triclinic CsTl2(CO3)2 (#2) by r2SCAN -> cell volume V (11 atoms) 198.4 Å³
monoclinic ScNaS2O8 (#12) by PBEsol -> cell volume V 318.3 Å³, number of formula units Z 2
rhombohedral SbGaPAs (#160) by PET-MAD-S 1.6 (machine-learned potential) -> cell volume V (hexagonal axes) 675.8 Å³, number of formula units Z 6
stumpflite (PtSb) by PBE -> cell volume V 85.63 Å³, number of atoms in the cell 4